DFT results

DFT (r2SCAN) predicts that the Zr-Au-Al compound Zr3Au2Al (space group P4/mmm) has a states at the Fermi level per eV per atom of its element (Zr 4d) of 1.18, a states at the Fermi level per eV per atom of its element (Au 5d) of 0.11 and a states at the Fermi level per eV per atom of its element (Al 3p) of 0.15. DFT (r2SCAN) gives W9CoAl3C3 (tungsten cobalt aluminum carbide) (space group P6_3/mmc) a net moment of 0.00 μB/atom.